DFT results

Mg3Ru2CuSn3 in P-62m by r2SCAN => unscreened plasma energy of the conduction electrons 3.41 eV, lowest principal unscreened plasma frequency 3.21 eV, ħω of the lowest plasmon 16.27 eV, α_s (opaque sample) 48 %, visible light transmission (VLT) through a 10 nm film 30 %, spectral extent of optical hyperbolicity 0.00 eV
tetragonal RhAuBi4 in #123 by r²SCAN+rVV10 => modulus of rigidity 23.4 GPa, elastic modulus 64.3 GPa, ν 0.38, density 11.9 g cm⁻³, B 86.4 GPa, universal anisotropy factor A_U 0.92
rhombohedral In4NP2As in #160 by HSE06 => formation energy from the elements -0.07 eV per atom
L21 NbCo2Al, Ge at the Al position (Ge_Al), 1 in 8 by r2SCAN => energy of substitution 0.58 eV
Ca2IrZnN in P4/mmm by r2SCAN => principal EFG component V_zz at the Ca site -3.68 ×10²¹ V/m², asymmetry parameter of the electric field gradient at Ca 0.85, Ca quadrupolar coupling constant C_Q (absolute value) 3.63 MHz, highest Ca NQR frequency 0.717 MHz, principal EFG component V_zz at the Zn site -4.64 ×10²¹ V/m², asymmetry parameter of the electric field gradient at Zn 0.00
hexagonal ScIr3B3 in #176 by r2SCAN => DOS at E_F with SOC 0.37 per eV per atom, E_coh (SOC) 6.53 eV per atom
tetragonal SrCa2Y in #123 by r2SCAN => magnetisation μ_0M 0.045 T, spin polarization P at the Fermi energy 22 %
rhombohedral Si5O(PO4)6 in #148, C at the O position (C_O), site 18f at 0.08 0.87 0.14 by r²SCAN with HSE06 band edges => trap level E_t − E_v (0/2+) 2.61 eV, trap depth E_c − E_t (0/2+) 5.23 eV, trap level E_t − E_v (-/0) 4.63 eV, trap depth E_c − E_t (-/0) 3.22 eV, trap level E_t − E_v (2-/-) 4.63 eV, trap depth E_c − E_t (2-/-) 3.21 eV
tetragonal Ta2TeSe8 in #97 by r²SCAN+rVV10 => Fermi-level density of states 0.085 per eV per atom
monoclinic Y4SiPS2 in #10 by r2SCAN (remark: metallic, and in good metals electrons carry most of the heat) => B/G 1.45, compressional wave velocity 6.09 km/s, sound velocity v_T (shear mode) 3.65 km/s, Debye velocity 4.04 km/s, Debye temperature θ_D 424 K, κ_L,min 0.93 W m⁻¹ K⁻¹
monoclinic Ba3Cd2As4 in #12 by r²SCAN+rVV10 => bulk modulus B 46 GPa
a-CoNbZr (atomic ratio Co:Nb:Zr = 91:7:2) by r2SCAN (remark: a learned potential made the glass; this method failed its lab check) => κ_L(300 K) 0.94 W m⁻¹ K⁻¹
monoclinic BiInTeS2 in #11, Sn at the In position (Sn_In), in the growth that favours it most by r²SCAN+rVV10 with HSE06 band edges => midgap formation energy 0.01 eV
orthorhombic Fe3SnSi in #25 by r2SCAN (remark: the magnetic order is undecided) => max. atomic moment 2.75 μB, absolute DOS spin polarization at E_F 20 %, magnetic energy difference ΔE = E_other − E_FM (lowest-energy other order) 0.0 meV per magnetic atom
MgCdZn2S4 in R3m by r2SCAN => formation energy from the elements -1.10 eV per atom
hexagonal MgCN2 in #194, Si at the N position (Si_N), in the growth that favours it most by r²SCAN with HSE06 band edges (remark: further charges may be stable) => midgap formation energy 7.72 eV
monoclinic ZnSnAsP in #9 by r2SCAN (remark: signs depend on the cell's orientation) => electronic contribution to the Pockels coefficient r23 -3.93 pm/V, electronic contribution to the Pockels coefficient r13 3.88 pm/V, electronic contribution to the Pockels coefficient r42 -3.91 pm/V, electronic contribution to the Pockels coefficient r51 3.84 pm/V, electronic contribution to the Pockels coefficient r11 -0.98 pm/V, electronic contribution to the Pockels coefficient r33 -0.10 pm/V
tetragonal CrPt6Sn in #123 by LDA => net spin moment 0.34 μB/atom
orthorhombic ScNbO4 in #30 by HSE06+BSE => lowest direct exciton binding energy 0.545 eV, optical gap (lowest bright exciton) 4.382 eV, n(589 nm) with excitonic effects 2.362
TaN2 in C2/m by r2SCAN => density 8.53 g cm⁻³, ΔE vs. competing phases 83 meV/atom, cohesive energy E_c 6.90 eV per atom, density of states at the Fermi level 0.12 per eV per atom
Sr2BN2F in Pnma by r2SCAN => formation energy from the elements -2.04 eV per atom
tetragonal Al3NAs2 in #119, at 4 GPa by PBEsol => lowest optical phonon frequency at Γ (imaginary shown as negative) 71.41 cm^-1, Tr(κ_L)/3 at 300 K 16.14 W m⁻¹ K⁻¹, κ_L (⊥ c, 300 K) 20.10 W m⁻¹ K⁻¹, directionally averaged lattice thermal conductivity at 300 K without isotope scattering 16.15 W m⁻¹ K⁻¹
tetragonal CrHfNbO6 in #102 by r²SCAN+U => band gap pressure coefficient -8.5 meV/GPa, calculated hydrostatic deformation potential of the gap (dE_g/dlnV) 1.89 eV, calculated V(∂E_g^dir/∂V) 1.50 eV, relative change in magnetic moment per unit volumetric strain, (dM/M)/(dV/V) 0.22, B 222 GPa
monoclinic ZnC4O4·2H2O in #15 by DD-RSH-CAM with spin-orbit coupling => calculated DD-RSH-CAM minimum direct gap minus fundamental gap 0.03 eV